{"formula": "monoclinic La3Pt2Zn4", "sg": "C2/m, No. 12", "xc": "DFT (r2SCAN)", "energy above the convex hull [meV per atom]": 18, "atomization energy per atom [eV atom⁻¹]": 3.99, "density of states at the Fermi energy [per eV per atom]": 0.64, "bare linear specific-heat coefficient γb [mJ/(mol K²)]": 13.68, "volumetric mass density [g cm⁻³]": 8.79, "formation energy E_f calculated with spin–orbit coupling (SOC) [eV atom⁻¹]": -0.755}
{"formula": "orthorhombic YZrAg6", "sg": "Pmm2, No. 25", "xc": "DFT (r2SCAN)", "energy above the convex hull [meV per atom]": 29, "atomization energy per atom [eV atom⁻¹]": 3.52, "density of states at the Fermi energy [per eV per atom]": 0.53, "bare linear specific-heat coefficient γb [mJ/(mol K²)]": 10.00, "volumetric mass density [g cm⁻³]": 8.96}
{"formula": "tetragonal Zr2SnSiTe2", "sg": "P-4m2, No. 115", "xc": "DFT (r2SCAN)", "energy above the convex hull [meV per atom]": 55, "atomization energy per atom [eV atom⁻¹]": 4.78, "density of states at the Fermi energy [per eV per atom]": 0.15, "bare linear specific-heat coefficient γb [mJ/(mol K²)]": 2.16, "volumetric mass density [g cm⁻³]": 7.10, "formation energy E_f calculated with spin–orbit coupling (SOC) [eV atom⁻¹]": -0.800}
{"formula": "Pu2Ir3Zn", "sg": "R-3m", "xc": "DFT (r2SCAN)", "energy above the convex hull [meV per atom]": 2, "atomization energy per atom [eV atom⁻¹]": 5.55, "density of states at the Fermi energy [per eV per atom]": 1.24, "bare linear specific-heat coefficient γb [mJ/(mol K²)]": 17.58, "volumetric mass density [g cm⁻³]": 17.59, "formation energy E_f calculated with spin–orbit coupling (SOC) [eV atom⁻¹]": -0.688}
{"formula": "rhombohedral Mg3HfCo8", "sg": "R3m, No. 160", "xc": "DFT (r2SCAN)", "energy above the convex hull [meV per atom]": 12, "atomization energy per atom [eV atom⁻¹]": 4.18, "density of states at the Fermi energy [per eV per atom]": 0.85, "bare linear specific-heat coefficient γb [mJ/(mol K²)]": 23.9, "volumetric mass density [g cm⁻³]": 7.50, "formation energy E_f calculated with spin–orbit coupling (SOC) [eV atom⁻¹]": -0.074}
{"formula": "monoclinic TiTeS", "sg": "C2/m, No. 12", "xc": "r²SCAN+rVV10", "energy above the convex hull [meV per atom]": 52, "atomization energy per atom [eV atom⁻¹]": 4.65, "density of states at the Fermi energy [per eV per atom]": 0.27, "bare linear specific-heat coefficient γb [mJ/(mol K²)]": 1.89, "volumetric mass density [g cm⁻³]": 4.69, "formation energy E_f calculated with spin–orbit coupling (SOC) [eV atom⁻¹]": -1.150}
{"formula": "Mg6Ga2Al", "sg": "C2/m", "xc": "DFT (r2SCAN)", "energy above the convex hull [meV per atom]": 77, "atomization energy per atom [eV atom⁻¹]": 2.21, "density of states at the Fermi energy [per eV per atom]": 0.36, "bare linear specific-heat coefficient γb [mJ/(mol K²)]": 7.65, "volumetric mass density [g cm⁻³]": 2.91}
{"formula": "tetragonal La2Y2CSb2", "sg": "I4/mmm, No. 139", "xc": "r²SCAN+rVV10", "energy above the convex hull [meV per atom]": 0.0, "atomization energy per atom [eV atom⁻¹]": 5.44, "density of states at the Fermi energy [per eV per atom]": 0.82, "bare linear specific-heat coefficient γb [mJ/(mol K²)]": 13.58, "volumetric mass density [g cm⁻³]": 6.15, "formation energy E_f calculated with spin–orbit coupling (SOC) [eV atom⁻¹]": -1.093}
{"formula": "tetragonal Ti5Ru4Pd", "sg": "P4/mmm, No. 123", "xc": "DFT (r2SCAN)", "energy above the convex hull [meV per atom]": 30, "atomization energy per atom [eV atom⁻¹]": 6.02, "density of states at the Fermi energy [per eV per atom]": 0.72, "bare linear specific-heat coefficient γb [mJ/(mol K²)]": 17.0, "volumetric mass density [g cm⁻³]": 8.51}
{"formula": "rhombohedral Y4Rh2Ag", "sg": "R-3m, No. 166", "xc": "DFT (r2SCAN)", "energy above the convex hull [meV per atom]": 52, "atomization energy per atom [eV atom⁻¹]": 4.91, "density of states at the Fermi energy [per eV per atom]": 0.67, "bare linear specific-heat coefficient γb [mJ/(mol K²)]": 11.06, "volumetric mass density [g cm⁻³]": 6.75}
{"formula": "cubic Ti6IrIn", "sg": "Pm-3, No. 200", "xc": "DFT (r2SCAN)", "energy above the convex hull [meV per atom]": 43, "atomization energy per atom [eV atom⁻¹]": 5.07, "density of states at the Fermi energy [per eV per atom]": 1.16, "bare linear specific-heat coefficient γb [mJ/(mol K²)]": 21.84, "volumetric mass density [g cm⁻³]": 7.39, "formation energy E_f calculated with spin–orbit coupling (SOC) [eV atom⁻¹]": -0.368}
{"formula": "orthorhombic HfRhSi", "sg": "Pnma, No. 62", "xc": "DFT (r2SCAN)", "energy above the convex hull [meV per atom]": 0.0, "atomization energy per atom [eV atom⁻¹]": 6.61, "density of states at the Fermi energy [per eV per atom]": 0.64, "bare linear specific-heat coefficient γb [mJ/(mol K²)]": 4.53, "volumetric mass density [g cm⁻³]": 10.97, "formation energy E_f calculated with spin–orbit coupling (SOC) [eV atom⁻¹]": -1.121}
{"formula": "tetragonal Sc3Cu2Cd", "sg": "P4/mmm, No. 123", "xc": "DFT (r2SCAN)", "energy above the convex hull [meV per atom]": 2, "atomization energy per atom [eV atom⁻¹]": 3.78, "density of states at the Fermi energy [per eV per atom]": 0.64, "bare linear specific-heat coefficient γb [mJ/(mol K²)]": 9.06, "volumetric mass density [g cm⁻³]": 5.58}
{"formula": "orthorhombic Sr2MnGaTe5", "sg": "Cmc21, No. 36", "xc": "r²SCAN+rVV10", "energy above the convex hull [meV per atom]": 70, "atomization energy per atom [eV atom⁻¹]": 3.63, "density of states at the Fermi energy [per eV per atom]": 0.16, "bare linear specific-heat coefficient γb [mJ/(mol K²)]": 3.33, "volumetric mass density [g cm⁻³]": 5.43, "formation energy E_f calculated with spin–orbit coupling (SOC) [eV atom⁻¹]": -1.077}
{"formula": "tetragonal CaLa2GeN", "sg": "P4/mmm, No. 123", "xc": "DFT (r2SCAN)", "energy above the convex hull [meV per atom]": 33, "atomization energy per atom [eV atom⁻¹]": 4.77, "density of states at the Fermi energy [per eV per atom]": 0.44, "bare linear specific-heat coefficient γb [mJ/(mol K²)]": 5.15, "volumetric mass density [g cm⁻³]": 5.53}
{"formula": "tetragonal SrYMgIn", "sg": "P4mm, No. 99", "xc": "DFT (r2SCAN)", "energy above the convex hull [meV per atom]": 58, "atomization energy per atom [eV atom⁻¹]": 2.85, "density of states at the Fermi energy [per eV per atom]": 0.51, "bare linear specific-heat coefficient γb [mJ/(mol K²)]": 4.84, "volumetric mass density [g cm⁻³]": 4.28}
{"formula": "Na3CePa2Te6", "sg": "C2/m", "xc": "r²SCAN+rVV10", "energy above the convex hull [meV per atom]": 32, "atomization energy per atom [eV atom⁻¹]": 4.25, "density of states at the Fermi energy [per eV per atom]": 0.60, "bare linear specific-heat coefficient γb [mJ/(mol K²)]": 17.0, "volumetric mass density [g cm⁻³]": 6.16, "formation energy E_f calculated with spin–orbit coupling (SOC) [eV atom⁻¹]": -1.195}
{"formula": "Y4NiAl3", "sg": "P4/mmm", "xc": "DFT (r2SCAN)", "energy above the convex hull [meV per atom]": 71, "atomization energy per atom [eV atom⁻¹]": 4.39, "density of states at the Fermi energy [per eV per atom]": 0.35, "bare linear specific-heat coefficient γb [mJ/(mol K²)]": 6.56, "volumetric mass density [g cm⁻³]": 4.60}
{"formula": "tetragonal Zr2VNi", "sg": "P4/mmm, No. 123", "xc": "DFT (r2SCAN)", "energy above the convex hull [meV per atom]": 65, "atomization energy per atom [eV atom⁻¹]": 5.34, "density of states at the Fermi energy [per eV per atom]": 1.15, "bare linear specific-heat coefficient γb [mJ/(mol K²)]": 10.80, "volumetric mass density [g cm⁻³]": 6.88}
{"formula": "orthorhombic CrRh2Cu", "sg": "Pmmm, No. 47", "xc": "DFT (r2SCAN)", "energy above the convex hull [meV per atom]": 51, "atomization energy per atom [eV atom⁻¹]": 4.63, "density of states at the Fermi energy [per eV per atom]": 0.81, "bare linear specific-heat coefficient γb [mJ/(mol K²)]": 7.64, "volumetric mass density [g cm⁻³]": 10.22}
{"formula": "rhombohedral BaCo6S8", "sg": "R-3, No. 148", "xc": "DFT (r2SCAN)", "energy above the convex hull [meV per atom]": 132, "atomization energy per atom [eV atom⁻¹]": 4.25, "density of states at the Fermi energy [per eV per atom]": 0.50, "bare linear specific-heat coefficient γb [mJ/(mol K²)]": 17.5, "volumetric mass density [g cm⁻³]": 4.89}
{"formula": "MnWO4", "sg": "I-4m2", "experiment": "MnWO4 (huebnerite, P2/c): density 7.2 g/cm³ (mineral, from specific gravity)", "xc": "r²SCAN+U", "energy above the convex hull [meV per atom]": 123, "density of states at the Fermi energy [per eV per atom]": 0.04, "bare linear specific-heat coefficient γb [mJ/(mol K²)]": 0.54, "volumetric mass density [g cm⁻³]": 6.27, "DOS at the Fermi level (SOC included) [per eV per atom]": 0.04}
{"formula": "Pd2AuGa", "sg": "P4/mmm", "xc": "DFT (r2SCAN)", "energy above the convex hull [meV per atom]": 50, "atomization energy per atom [eV atom⁻¹]": 4.05, "density of states at the Fermi energy [per eV per atom]": 0.13, "bare linear specific-heat coefficient γb [mJ/(mol K²)]": 1.20, "volumetric mass density [g cm⁻³]": 12.98, "formation energy E_f calculated with spin–orbit coupling (SOC) [eV atom⁻¹]": -0.439}
{"formula": "hexagonal CaAu3In2", "sg": "P6/mmm, No. 191", "xc": "DFT (r2SCAN)", "energy above the convex hull [meV per atom]": 154, "atomization energy per atom [eV atom⁻¹]": 3.27, "density of states at the Fermi energy [per eV per atom]": 0.33, "bare linear specific-heat coefficient γb [mJ/(mol K²)]": 4.62, "volumetric mass density [g cm⁻³]": 10.64, "formation energy E_f calculated with spin–orbit coupling (SOC) [eV atom⁻¹]": -0.420}